First-principles data

1. In5NP4 (R3m): HISS conduction-band effective mass 0.07 m₀
2. SrZn2As2 (P-3m1), La on Sr's site, in the growth that favours it most: r2SCAN with HSE06 band edges defect formation energy E^f for a mid-gap Fermi level 0.15 eV
3. KNbO3 (Amm2), substitutional Ta impurity at the Nb site (Ta(Nb)), 1 in 8: DFT (r2SCAN) computed largest energy gap near the Fermi level 2.494 eV, computed occupied-unoccupied gap 2.494 eV
4. CoPt2Zn (Pmmm): r2SCAN + SOC magnetocrystalline anisotropy K 3.10 MJ/m³, magnetocrystalline anisotropy energy 1.1 meV per magnetic atom, anisotropy field Ba 15 T, magnetic hardness parameter √(K/(μ₀M_s²)) 3.76, upper bound on (BH)_max 55 kJ/m³, spin contribution to the magnetization 0.52 T
5. ScWB4 (P6/mmm): DFT (r2SCAN) Fermi-level DOS including spin-orbit effects 0.27 per eV per atom, atomisation energy per atom including spin-orbit effects 6.68 eV per atom
6. Sr2RhSbO6 (P2_1/c), substitutional Li impurity at the Sr site (Li(Sr)), in the growth that favours it most: r2SCAN with HSE06 band edges defect formation energy E^f for a mid-gap Fermi level 2.17 eV
7. BaGaSi (P6_3/mmc): DFT (r2SCAN) plasma frequency ωp 3.41 eV, square root of the mean-square Fermi velocity 5.42 ×10⁵ m/s, ρλ 23.4 ×10⁻¹⁶ Ω m², ħω_p,min 2.06 eV, largest principal plasma frequency 3.92 eV, best-axis ρλ 17.9 ×10⁻¹⁶ Ω m²
8. HfZr2Mn3 (P-3m1), spins ferromagnetic: DFT (PBEsol) (remark: doubtful: the average over energy may be far from the value at the Fermi level itself, and can even change the other way) electronic density of states near the Fermi level (within about 0.4 eV) 1.260 states/eV per atom
9. CsCuPaS4 (P2_1/m): r2SCAN+rVV10 mean Bader effective charge QB of Cs 0.81 e, mean Bader effective charge QB of Cu 0.51 e, mean Bader effective charge QB of Pa 2.31 e, mean Bader effective charge QB of S -0.91 e
10. U5Ge4 (P6_3/mcm): DFT (r2SCAN) abs(m_spin) on Ge (SOC) 0.12 Bohr magnetons, total spin magnetization with SOC 14.38 μB per formula unit
11. SrMg2As2(10-11) (P-3m1)/CaMg2As2(10-11) (P-3m1) heterojunction: r2SCAN+rVV10 with HSE06 band edges valence-band edge of the film above that of the substrate -0.0829 eV, conduction-band edge of the film above that of the substrate -0.0673 eV
12. BaAg2GeS4 (I222): DFT (r2SCAN) conduction-band Fröhlich electron–phonon coupling constant 1.15, binding energy of the electron polaron 26 meV, conduction-band polaron mass 0.34 m₀, dimensionless Fröhlich hole–phonon coupling constant 1.50, hole-polaron binding energy Eb 34 meV, polaron mass for holes 0.63 m₀
13. Tl2SiS3 (P-1), substitutional Pb impurity at the Tl site (Pb(Tl)), site 2i at 0.31 0.26 0.61: r2SCAN+rVV10 with HSE06 band edges unpaired electron count at charge +1 0.00, unpaired electron count at charge 0 1, unpaired electron count at charge -1 0.00
14. Ti6TlB11 (P-6m2): DFT (r2SCAN) volume 9.6 Å^3/atom
15. elpasolite Cs2NaScF6 (Fm-3m), interstitial F: r2SCAN with HSE06 band edges unpaired electron count at charge +1 0.00, unpaired electron count at charge 0 1, unpaired electron count at charge -1 0.00
16. C14H14Cl2N4Zn (P21): r2SCAN+rVV10 mean Zn Bader volume 11.7 Å³, mean C Bader volume 10.2 Å³, mean N Bader volume 11.3 Å³, mean H Bader volume 6.2 Å³, mean Cl Bader volume 34.1 Å³